Computed values

## Zn3Cd3Se5Te in C2/m
PET-MAD-S 1.6 (machine-learned potential) results
softest optical mode frequency at q = 0 (negative if unstable): -95.45 cm^-1